Simulation summary

## wurtzite-stannite Cu2CdGeS4, Sb incorporated on the Ge sublattice (SbGe), in the growth that favours it most
r²SCAN with HSE06 band edges results
defect formation energy at the valence band maximum (q = +1): 0.49 eV
defect formation energy at the valence band maximum (q = 0): 1.40 eV
defect formation energy at the valence band maximum (q = -1): 2.80 eV

## Na2HfO3 (C2/c)
SevenNet-l3i5 (machine-learned potential) results
ΔEf: -2.6 eV atom⁻¹

## TiW2O7 (I-4m2)
HSE06+D3 results
crystal density: 7.09 g/cm³

## FePt3Cu2 (Cmmm)
r²SCAN results
Fe 3d partial density of states at the Fermi level per eV per Fe atom: 0.42
Pt 5d partial density of states at the Fermi level per eV per Pt atom: 0.30
Cu 3d partial density of states at the Fermi level per eV per Cu atom: 0.16